DFT results

With r²SCAN+rVV10, we obtain for NaNbCl6 [C2] a cell volume V (16 atoms) of 428.6 Å³ and a volume per atom of 26.79 Å³. With r²SCAN+U, we obtain for BaFe(CO3)2 [C2/m] a unit cell volume (Z = 2) of 250.2 Å³. Calculations on CuInTe2 [I-42d] with r2SCAN yield a conventional cell volume (16 atoms) of 487.2 Å³. Calculations on Zr5C4N [Immm] with PET-OMAD-S (machine-learned potential) yield a volume of the conventional unit cell (20 atoms) of 250.6 Å³. With r2SCAN, we obtain for W8Cr [I4/mmm] a volume of the unit cell of 278.4 Å³ and a number of atoms in the cell of 18. With PBEsol, we obtain for PdCuIn2Sn4 [P2/m] a cell volume of 187.6 Å³ and a number of atoms in the cell of 8. With r²SCAN+rVV10, we obtain for BaCa3S4 [Cmmm] a unit cell volume of 405.0 Å³, a number of formula units Z of 2 and a volume per atom of 25.31 Å³. With r2SCAN, we obtain for Li2InPb2 [I4/mmm] a cell volume V of 230.9 Å³, a number of formula units Z of 2 and a volume per atom of 23.09 Å³. Calculations on Na2LiPSe4 [I-4] with LDA yield a unit cell volume of 373.8 Å³ and a number of atoms in the cell of 16. With r2SCAN, we obtain for BaZnW2Te6 [P-1] a unit cell volume (Z = 4) of 1228 Å³. With PET-OMat-S (machine-learned potential), we obtain for Sn2BiScSe2S3 [Cm] a volume of the conventional unit cell (Z = 2) of 493.0 Å³. With r2SCAN, we obtain for ZrTi2AgN [P4/mmm] a cell volume V (5 atoms) of 76.77 Å³ and a volume per atom of 15.35 Å³. With PBEsol, we obtain for VMo2C2 [R-3m] a unit-cell volume (hexagonal axes, Z = 3) of 162.2 Å³. Calculations on SrPdSn2 [Cmcm] with PET-OMat-S (machine-learned potential) yield a unit cell volume of 433.1 Å³ and a number of formula units Z of 4. With rev-vdW-DF2, we obtain for H2CdO2 [P-3m1] a volume of the unit cell (5 atoms) of 50.18 Å³. Calculations on PbTi2ZrO6 [P4/mmm] with PBE yield a unit cell volume of 119.5 Å³ and a number of atoms in the cell of 10. Calculations on Al2BP3 [P3m1] with PET-OMAD-S (machine-learned potential) yield a unit cell volume of 208.6 Å³, a number of formula units Z of 2 and a volume per atom of 17.38 Å³. With r2SCAN, we obtain for Na2TcPb [P4/mmm] a cell volume V (12 atoms) of 303.0 Å³. With r2SCAN, we obtain for LiH [P6_3/mmc] a unit-cell volume of 32.76 Å³ and a number of atoms in the cell of 4. Calculations on hexagonal diamond (C) with PET-OMAD-S (machine-learned potential) yield a conventional cell volume (4 atoms) of 22.56 Å³. With PBEsol, we obtain for ZrWGe2Si2 [P4mm] a unit cell volume (Z = 1) of 92.68 Å³. Calculations on Mg3As2 [Pn-3m] with LDA yield a cell volume V (10 atoms) of 232.3 Å³. Calculations on W2Mo2S5Se3 [Cm] with PET-MAD-S 1.6+D3(BJ) (machine-learned potential) yield a cell volume V of 452.3 Å³, a number of atoms in the cell of 24 and a volume per atom of 18.84 Å³. With PET-MAD-S 1.6 (machine-learned potential), we obtain for Cd3Se2Te [P6_3mc] a volume of the conventional unit cell (12 atoms) of 371.1 Å³. Calculations on MoPtS4 [P-6m2] with LDA yield a volume of the conventional unit cell (Z = 1) of 105.4 Å³. With r²SCAN+U, we obtain for Ac2NiCoO6 [I4/m] a unit cell volume (20 atoms) of 244.6 Å³. Calculations on Ac2Mo2O7 [I4_1/a] with r²SCAN+U yield a cell volume V (44 atoms) of 634.5 Å³. With r2SCAN, we obtain for Ga4AlP2Bi2Sb [Cm] a conventional cell volume (20 atoms) of 522.8 Å³. Calculations on Li2RhAl [F-43m] with PBEsol yield a unit cell volume of 209.4 Å³ and a number of atoms in the cell of 16. Calculations on Ca3Mg2Cu [Cmcm] with r2SCAN yield a cell volume V (24 atoms) of 689.0 Å³ and a volume per atom of 28.71 Å³. Calculations on Bi2S3 [R-3m] with r²SCAN+rVV10 yield a volume of the unit cell (hexagonal axes, 15 atoms) of 393.0 Å³. With PBEsol, we obtain for BaPdSiGe2 [Fmm2] a cell volume (20 atoms) of 410.8 Å³.